Simulation summary

Ag2Ga2S3Te (C2, no. 5) by PBEsol → bulk modulus B0 63 GPa
O6PbSn2 (P321, no. 150) by r2SCAN → bulk modulus B0 169 GPa
AsGa6P4Sb (P3m1, no. 156) by PET-OMAD-S (machine-learned potential) → bulk modulus B0 68 GPa
CrCu6O8 (Pm-3, no. 200) by r2SCAN+U → bulk modulus B0 170 GPa
La2GeS (I41/amd) by r2SCAN → bulk modulus B0 67 GPa
InN2Sc (R-3m, no. 166) by PBEsol → bulk modulus B0 196 GPa
Fe3Pt (Fm-3m, no. 225) by r2SCAN → bulk modulus B0 199 GPa
Cu2MnSc3 (P4/mmm, no. 123) by r2SCAN → bulk modulus B0 80 GPa